{"compound": "Sn2AgRh2", "space_group": "#127", "method": "DFT-r2SCAN", "E_form [eV/atom]": -0.33}
{"compound": "InCu8Mg3", "space_group": "#160", "method": "DFT-r2SCAN", "E_form [eV/atom]": -0.12}